Calculated properties

MgPd2Pb [No. 225], (2 1 0)-oriented surface / r2SCAN / E_vac − EF 4.09 eV
R-3m CaCN2(01-12) on Fdd2 Ag2O3(010) / r2SCAN+rVV10 / work of separation 2.00 J m-2 / shortest nearest-neighbor distance across the interface 2.11 angstrom / interface dipole potential -1.40 eV